Compound	Space group	Case	Functional	Remark	Result
TiVS₃Se	Cm, no. 8	-	hybrid DFT (HSE06)	-	net magnetization 0.19 μ_B/atom
ordered In₀.₇₅Al₀.₂₅Sb	R3m, no. 160	-	DFT (PBEsol)	-	ΔEf -0.08 eV per atom
C₈H₁₈N₂S₄	C2/m, no. 12	-	optB88-vdW	doubtful: it includes the strain energy of another functional's geometry	ΔEf -0.15 eV per atom
cubic SrHfO₃	Pm-3m, no. 221	p-type conduction	HSE06+SOC	-	900 K Seebeck coefficient when doped to 1e+18 carriers per cubic centimeter 856 μV/K; 900 K Seebeck coefficient when doped to 1e+19 carriers per cubic centimeter 658 μV/K; 900 K Seebeck coefficient when doped to 1e+20 carriers per cubic centimeter 460 μV/K; 900 K Seebeck coefficient when doped to 1e+21 carriers per cubic centimeter 264 μV/K
LaPtSbO₆	P312, no. 149	(10-10) in-plane biaxial strain of -2.4%	SevenNet-l3i5 (machine-learned potential)	-	cell volume per atom 14.0 A^3/atom
W₂RhIr₉	P4/mmm, no. 123	-	DFT (r2SCAN)	-	Bader volume averaged over W sites 11.8 Å^3; Bader volume averaged over Rh sites 13.2 Å^3; Bader volume averaged over Ir sites 15.1 Å^3
Cu₄SBr₃	Pmn2₁, no. 31	-	DFT (r2SCAN)	-	ρλ along the worst axis 53.1 ×10⁻¹⁶ Ω m²
TaNbInC	P-3m1, no. 164	-	DFT (r2SCAN)	-	CIELAB lightness L* 74; CIE a* 0.00; CIE b* -3; CIELAB chroma C* 3
Co₃Ni₂	P4/mmm, no. 123	-	DFT (r2SCAN)	-	per-atom electron population of the occupied Co(3d) states 7.7; occupied Co 3d band center relative to the Fermi level -2.99 eV; per-atom electron population of the occupied Ni(3d) states 8.8; occupied Ni 3d band center relative to the Fermi level -2.42 eV
Ca₈Si₁₁	Imm2, no. 44	-	DFT (r2SCAN)	-	plasma energy ħω_p 2.09 eV; Fermi velocity vF (rms) 3.01 ×10⁵ m/s; resistivity–mean free path product (ρλ) 37.0 ×10⁻¹⁶ Ω m²; ωp,min 1.24 eV; maximum plasma frequency 2.56 eV; ρ × λ (best axis) 26.3 ×10⁻¹⁶ Ω m²
Mg₆PdSn	P4/mmm, no. 123	-	DFT (r2SCAN)	-	ρλ along the worst axis 14.8 ×10⁻¹⁶ Ω m²
BaPtBi2	Cmcm	-	r2SCAN+rVV10	-	theoretical density 10.2 g/cc